First-principles data

| Crystal | Symmetry | Theory | Hyperbolic bandwidth [eV] | ⟨ε2^inter⟩ (800–2500 nm) |
|---|---|---|---|---|
| intermetallic La3ZnAl2 | P-3m1 | r2SCAN meta-GGA | 0.00 | 32 |
| TiTaMo | Cm | r2SCAN meta-GGA | 0.00 | 56 |
| intermetallic Ca3Mg4Au4 | Immm | r2SCAN meta-GGA | 0.00 | 52 |
| intermetallic Ca5In | P4/mmm | r2SCAN meta-GGA | 0.00 | 30 |
| VCoRuRh | Pmmm | r2SCAN meta-GGA | 0.00 | 72 |
| Zr2TaPt | P4/mmm | r2SCAN meta-GGA | 0.00 | 43 |
| Ti3Zr3Ge2Si | P-62m | r2SCAN meta-GGA | 0.00 | 33 |
| Cu5Te6 (copper telluride) | C2/m | r2SCAN meta-GGA | 0.00 | 52 |